First-principles data

Task: estimate the r²SCAN with HSE06 band edges result for the Pt vacancy (V_Pt) in rhombohedral O₆PtSr₃Zn (R3̄c) (remark: further charges may be stable).
Answer: ZPL of the conduction-band-to-defect transition (initial charge state -3) 2.69 eV, relaxation energy E_rel (electron capture, initial charge -3) 0.89 eV, mean phonon energy ħω for electron capture at q = -3 68 meV, Huang–Rhys factor (lower bound) for electron capture in the -3 charge state 13.1, classical electron capture barrier for charge state -3 0.91 eV and vertical emission energy for radiative electron capture by the -3 state 1.80 eV

Q: What does r²SCAN with HSE06 band edges give for a S substitutional on O (S_O) in triclinic Ca₄O₁₉P₆ (P1̄) (on the 2i (0.18, 0.97, 0.44) site)?
A: The ZPL of the conduction-band-to-defect transition (initial charge state +1) is 6.03 eV, the relaxation energy E_rel (electron capture, initial charge +1) is 1.22 eV, the mean phonon energy ħω for electron capture at q = +1 is 70 meV, the Huang–Rhys factor (lower bound) for electron capture in the +1 charge state is 17.5, the classical electron capture barrier for charge state +1 is 4.76 eV and the vertical emission energy for radiative electron capture by the +1 state is 4.81 eV.

Q: What does r²SCAN with HSE06 band edges give for a La antisite on the Ca site (La_Ca) in rhombohedral Ca₂LaNbO₆ (R3) (Wyckoff position 3a (0, 0, 0)) (remark: further charges may be stable)?
A: The ZPL for capture of a valence-band hole (initial charge state 0) is 4.43 eV, the E_rel (h⁺ capture at q = 0) is 0.75 eV, the average phonon energy for hole capture in charge state 0 is 80 meV, the classical activation barrier to radiationless hole capture at a centre of charge 0 is 4.51 eV, the luminescence peak if a centre of charge 0 captures a hole radiatively is 3.68 eV and the emission linewidth at 300 K for hole capture by the 0 charge state is 0.60 eV.

Q: What does r²SCAN with HSE06 band edges give for a Mg antisite on the Si site (Mg_Si) in high-pressure clinoenstatite (MgO₃Si)?
A: The ZPL of the conduction-band-to-defect transition (initial charge state -1) is 3.63 eV, the relaxation energy E_rel (electron capture, initial charge -1) is 1.35 eV, the mean phonon energy ħω for electron capture at q = -1 is 69 meV, the Huang–Rhys factor (lower bound) for electron capture in the -1 charge state is 19.6, the classical electron capture barrier for charge state -1 is 0.96 eV and the vertical emission energy for radiative electron capture by the -1 state is 2.28 eV.

Q: What does r²SCAN with HSE06 band edges give for a Mg substitutional on Li (Mg_Li) in monoclinic HfLi₂O₃ (C2/c) (crystallographic site 4e, x/a = 0, y/b = 0.24, z/c = 0.25) (remark: further charges may be stable)?
A: The ZPL for capture of a valence-band hole (initial charge state 0) is 5.41 eV, the E_rel (h⁺ capture at q = 0) is 1.33 eV, the average phonon energy for hole capture in charge state 0 is 64 meV, the HR factor S, lower limit (h⁺ capture, charge state 0) is 20.7, the classical activation barrier to radiationless hole capture at a centre of charge 0 is 3.14 eV and the luminescence peak if a centre of charge 0 captures a hole radiatively is 4.09 eV.

Task: estimate the r²SCAN with HSE06 band edges result for Ni on Ga's site in HgGa4P4Se (R3m) (site 3a at 0 0 0.59).
Answer: ZPL for capture of a valence-band hole (initial charge state -2) 1.07 eV, E_rel (h⁺ capture at q = -2) 0.20 eV, average phonon energy for hole capture in charge state -2 27 meV, HR factor S, lower limit (h⁺ capture, charge state -2) 7.5, classical activation barrier to radiationless hole capture at a centre of charge -2 0.92 eV and luminescence peak if a centre of charge -2 captures a hole radiatively 0.87 eV

Q: What does r²SCAN with HSE06 band edges give for the La self-interstitial (Laᵢ) in orthorhombic GaLa₃O₆ (Cmc2₁)?
A: The ZPL of the conduction-band-to-defect transition (initial charge state +2) is 2.99 eV, the relaxation energy E_rel (electron capture, initial charge +2) is 1.04 eV, the mean phonon energy ħω for electron capture at q = +2 is 53 meV, the Huang–Rhys factor (lower bound) for electron capture in the +2 charge state is 19.5, the classical electron capture barrier for charge state +2 is 0.91 eV and the vertical emission energy for radiative electron capture by the +2 state is 1.95 eV.

Task: estimate the DFT-HSE06 result for a Rh substitutional on Si (Rh_Si) in 3C-CSi (F4̄3m) (remark: further charges may be stable).
Answer: ZPL for capture of a valence-band hole (initial charge state 0) 1.70 eV, E_rel (h⁺ capture at q = 0) 0.28 eV, average phonon energy for hole capture in charge state 0 85 meV, HR factor S, lower limit (h⁺ capture, charge state 0) 3.3, classical activation barrier to radiationless hole capture at a centre of charge 0 1.78 eV and luminescence peak if a centre of charge 0 captures a hole radiatively 1.42 eV

Q: What does r²SCAN with HSE06 band edges give for the P self-interstitial (Pᵢ) in CuAu-type GaInP₂?
A: The ZPL of the conduction-band-to-defect transition (initial charge state +1) is 0.88 eV and the relaxation energy E_rel (electron capture, initial charge +1) is 0.95 eV.

Task: estimate the r²SCAN+rVV10 with HSE06 band edges result for an O substitutional on Bi (O_Bi) in monoclinic AsBi₂Ca₆P (P2₁/c).
Answer: ZPL for capture of a valence-band hole (initial charge state 0) 1.04 eV, E_rel (h⁺ capture at q = 0) 0.54 eV, average phonon energy for hole capture in charge state 0 23 meV, HR factor S, lower limit (h⁺ capture, charge state 0) 23.8, classical activation barrier to radiationless hole capture at a centre of charge 0 0.12 eV and luminescence peak if a centre of charge 0 captures a hole radiatively 0.50 eV

Q: What does r²SCAN+rVV10 with HSE06 band edges give for the N vacancy (V_N) in triclinic C₆H₃N₂SBr (P1̄) (on the 2i (0.31, 0.73, 0.94) site)?
A: The ZPL for capture of a valence-band hole (initial charge state -1) is 2.56 eV, the E_rel (h⁺ capture at q = -1) is 0.22 eV, the average phonon energy for hole capture in charge state -1 is 83 meV, the classical activation barrier to radiationless hole capture at a centre of charge -1 is 6.20 eV, the luminescence peak if a centre of charge -1 captures a hole radiatively is 2.34 eV and the emission linewidth at 300 K for hole capture by the -1 charge state is 0.33 eV.

Q: What does r²SCAN with HSE06 band edges give for an Al substitutional on Hf (Al_Hf) in orthorhombic F₅HfRb (Cmce)?
A: The ZPL of the conduction-band-to-defect transition (initial charge state 0) is 6.09 eV, the relaxation energy E_rel (electron capture, initial charge 0) is 2.43 eV, the mean phonon energy ħω for electron capture at q = 0 is 62 meV, the Huang–Rhys factor (lower bound) for electron capture in the 0 charge state is 39.4, the classical electron capture barrier for charge state 0 is 1.38 eV and the vertical emission energy for radiative electron capture by the 0 state is 3.66 eV.

Task: estimate the r²SCAN with HSE06 band edges result for a N substitutional on O (N_O) in monoclinic B₁₀H₄K₄O₁₉ (C2/c) (frac. coords [0.17, 0.49, 0.03], Wyckoff symbol 8f).
Answer: ZPL of the conduction-band-to-defect transition (initial charge state 0) 4.07 eV, relaxation energy E_rel (electron capture, initial charge 0) 1.40 eV, mean phonon energy ħω for electron capture at q = 0 120 meV, classical electron capture barrier for charge state 0 1.27 eV, vertical emission energy for radiative electron capture by the 0 state 2.67 eV and PL FWHM (300 K, electron capture, initial charge 0) 0.98 eV

Q: What does r²SCAN with HSE06 band edges give for Se on Zn's site in defect chalcopyrite ZnGa2Se4 (I-4)?
A: The ZPL for capture of a valence-band hole (initial charge state -1) is 1.80 eV, the E_rel (h⁺ capture at q = -1) is 0.79 eV, the average phonon energy for hole capture in charge state -1 is 15 meV, the HR factor S, lower limit (h⁺ capture, charge state -1) is 52.7, the classical activation barrier to radiationless hole capture at a centre of charge -1 is 0.32 eV and the luminescence peak if a centre of charge -1 captures a hole radiatively is 1.01 eV.

Q: What does r²SCAN with HSE06 band edges give for Pd vacancy in Na2PdO2 (Immm) (remark: further charges may be stable)?
A: The ZPL for capture of a valence-band hole (initial charge state -2) is 2.12 eV, the E_rel (h⁺ capture at q = -2) is 0.37 eV, the average phonon energy for hole capture in charge state -2 is 57 meV, the HR factor S, lower limit (h⁺ capture, charge state -2) is 6.5, the classical activation barrier to radiationless hole capture at a centre of charge -2 is 2.11 eV and the luminescence peak if a centre of charge -2 captures a hole radiatively is 1.76 eV.

Task: estimate the r²SCAN+rVV10 with HSE06 band edges result for Mn on In's site in Na3Tm2InSe6 (C2/m).
Answer: ZPL of the conduction-band-to-defect transition (initial charge state 0) 1.31 eV, relaxation energy E_rel (electron capture, initial charge 0) 0.53 eV, mean phonon energy ħω for electron capture at q = 0 19 meV, Huang–Rhys factor (lower bound) for electron capture in the 0 charge state 28.2, classical electron capture barrier for charge state 0 0.29 eV and vertical emission energy for radiative electron capture by the 0 state 0.79 eV